{"formula": "In10Ga4Se21", "sg": "P31c", "xc": "r2SCAN+rVV10", "sliding barrier ΔE_slide [meV/Å²]": 0.39}